* CuGaSiSe4 (I-4, No. 82): strained cells' stresses (r2SCAN) longitudinal modulus, as AMSET was given it 82 GPa